{"compound": "K2YPuS4", "space_group": "#10", "method": "r2SCAN+rVV10", "total magnetic moment [μB per formula unit]": 5.00}
{"compound": "Mg3MnBe2Al3", "space_group": "P-62m", "method": "PBEsol", "total magnetic moment [μB per formula unit]": 0.00}
{"compound": "BaCdBi2", "space_group": "#139", "method": "r2SCAN", "total magnetic moment [μB per formula unit]": 0.00}
{"compound": "Cu2BeSnSe4", "space_group": "I-4", "method": "r2SCAN+rVV10", "total magnetic moment [μB per formula unit]": 0.00}
{"compound": "Hf5Zr3N2", "space_group": "C2/m", "method": "r2SCAN", "total magnetic moment [μB per formula unit]": 0.00}
{"compound": "Ca3Si8P8Cl6", "space_group": "#5", "method": "r2SCAN+rVV10", "total magnetic moment [μB per formula unit]": 0.00}
{"compound": "MgPdS2Cl2", "space_group": "#164", "method": "optB86b-vdW", "total magnetic moment [μB per formula unit]": 0.00}
{"compound": "LiTaWO6", "space_group": "#102", "method": "r2SCAN", "total magnetic moment [μB per formula unit]": 0.00}
{"compound": "LiCrAsI", "space_group": "#156", "method": "revPBE", "remark": "another spin order may be lower", "total magnetic moment [μB per formula unit]": 3.0}
{"compound": "Na2CoF4", "space_group": "Fd-3m", "method": "r2SCAN+U", "total magnetic moment [μB per formula unit]": 0.00}
{"compound": "L12 TiCo3", "method": "PBEsol", "total magnetic moment [μB per formula unit]": 2.41}
{"compound": "NbGe5", "space_group": "#51", "method": "r2SCAN", "total magnetic moment [μB per formula unit]": 0.00}
{"compound": "B2 LaHg", "method": "r2SCAN", "total magnetic moment [μB per formula unit]": 0.4}
{"compound": "Mn2Sb2Ga2O9", "space_group": "#55", "method": "r2SCAN", "total magnetic moment [μB per formula unit]": 0.00}
{"compound": "AgHg2AsS4", "space_group": "#8", "method": "r2SCAN+rVV10", "total magnetic moment [μB per formula unit]": 0.00}
{"compound": "NaLiTa2O4", "space_group": "#164", "method": "r2SCAN", "total magnetic moment [μB per formula unit]": 0.00}
{"compound": "CaUP2", "space_group": "#166", "method": "r2SCAN", "total magnetic moment [μB per formula unit]": 0.00}
{"compound": "CaGeSe2", "space_group": "#123", "method": "r2SCAN+rVV10", "total magnetic moment [μB per formula unit]": 0.00}
{"compound": "Ca2SbO3(OH)3", "space_group": "#8", "method": "r2SCAN", "total magnetic moment [μB per formula unit]": 0.00}
{"compound": "InGa15N16", "space_group": "#217", "method": "r2SCAN", "total magnetic moment [μB per formula unit]": 0.00}
{"compound": "Li3Ge2Si4N9", "space_group": "#8", "method": "r2SCAN", "total magnetic moment [μB per formula unit]": 0.00}
{"compound": "CoFe", "space_group": "Cm", "method": "LDA", "total magnetic moment [μB per formula unit]": 4.41}
{"compound": "RbCaNpCl6", "space_group": "#163", "method": "r2SCAN+U", "total magnetic moment [μB per formula unit]": 4.00}
{"compound": "V5Se4", "space_group": "#12", "method": "r2SCAN", "total magnetic moment [μB per formula unit]": 0.00}